Zr2Sn [P6_3/mmc] | DFT (r2SCAN) | unit cell volume 132.5 Å³ | number of formula units Z 2
Cs2KHTe2O8 [C2/m] | hybrid DFT (HSE06) | unit cell volume (Z = 2) 590.3 Å³
D023 titanium trialuminide | EAM (force field) | unit cell volume 272.2 Å³ | number of atoms in the cell 16 | volume per atom 17.01 Å³
C15 ZrMo2 | PBE0 | unit cell volume (Z = 8) 432.7 Å³
Hf2Ge [I4/mcm] | BEEF-vdW | unit cell volume 233.0 Å³ | number of atoms in the cell 12
Ba8P5Se [I-4] | r2SCAN+rVV10 | unit cell volume (Z = 2) 926.0 Å³ | volume per atom 33.07 Å³
C36H22Br3N10 [P-1] | MACE-MPA-0+D3(BJ) (machine-learned potential) | unit cell volume (Z = 1) 890.7 Å³
Al5P2AsSb2 [I-4m2] | DFT-LDA | unit cell volume 471.5 Å³ | number of formula units Z 2